DFT results

According to r2SCAN+U, tetragonal Ge1 Mn1 O6 Sn1 [P4₂nm] has a rms displacement at 298 K (Mn, c) of 0.046 Å, a rms displacement at 298 K (Mn, perpendicular to c) of 0.051 Å, a rms displacement at 298 K (Sn, c) of 0.046 Å, a rms displacement at 298 K (Sn, perpendicular to c) of 0.054 Å, a rms displacement at 298 K (Ge, c) of 0.047 Å and a rms displacement at 298 K (Ge, perpendicular to c) of 0.055 Å.